DFT results

According to r2SCAN meta-GGA, a B2 Fe5 P1(110) slab (I4/mcm, no. 140) (2 Fe termination above Fe₂P₂ and, on the other side, B termination above Fe₄B₂) has a mean E_surf of 2.28 J/m2 and an average isotropic surface stress (positive = tensile) of 3.3 N/m.
According to r2SCAN meta-GGA, a Pd3 S2 Tl2(0001) slab (R3̄m, no. 166) (Tl termination above S and, on the other side, S termination above Pd₃Tl) has a mean E_surf of 0.33 J/m2 and an average isotropic surface stress (positive = tensile) of 0.8 N/m.
At the r2SCAN+rVV10 level, the (010) surface of HgCdSe2 (Pmn21) (ending in half a plane of HgSe over HgSe and, on the other side, ending in half a plane of HgSe over CdSe) shows a mean E_surf of 0.41 J/m2 and an average isotropic surface stress (positive = tensile) of 0.2 N/m.
At the r2SCAN+rVV10 level, a Ba2 Bi3(101) slab (Immm, no. 71) (Bi termination above Ba and, on the other side, Ba termination above 2 Bi) shows a mean E_surf of 0.54 J/m2 and an average isotropic surface stress (positive = tensile) of 0.4 N/m.
At the r2SCAN meta-GGA level, the (100) surface of Nb2CrB2 (P4/mbm) (ending in Cr over B and, on the other side, ending in B over Nb) shows a mean E_surf of 3.30 J/m2 and an average isotropic surface stress (positive = tensile) of 2.8 N/m.
At the r2SCAN meta-GGA level, the (100) surface of NpOs2 (Fd-3m) (ending in 2 Os over Np and, on the other side, ending in Np over 2 Os) shows a mean E_surf of 2.43 J/m2 and an average isotropic surface stress (positive = tensile) of 1.9 N/m.
At the r2SCAN meta-GGA level, a L10-ordered MnIr(001) slab (Mn termination above Ir and, on the other side, Ir termination above Mn) shows a mean E_surf of 2.76 J/m2 and an average isotropic surface stress (positive = tensile) of 0.9 N/m.
At the r2SCAN+rVV10 level, the (0001) surface plane of zirconium disulphide (ZrS₂) (P6₃mc, no. 186) (S termination above Zr) shows a mean E_surf of 0.15 J/m2, a cleavage energy per unit area of 18.3 meV/Å² and an average isotropic surface stress (positive = tensile) of 0.0 N/m.
According to r2SCAN+U, a Fe3 O13 P3 Sr1(001) slab (P2₁/m, no. 11) (O termination above O and 2 O and, on the other side, O termination above O and P) has a mean E_surf of 0.79 J/m2, a height of occupied surface states above the valence-band maximum (VBM) of 0.74 eV and an average isotropic surface stress (positive = tensile) of 2.6 N/m.
According to r2SCAN meta-GGA, a Hf3 N2 Ti1(011) slab (Amm2, no. 38) (a half-occupied layer of Hf termination above Hf, N and Hf and, on the other side, a half-occupied layer of Hf termination above N and Ti) has a mean E_surf of 2.58 J/m2 and an average isotropic surface stress (positive = tensile) of 3.0 N/m.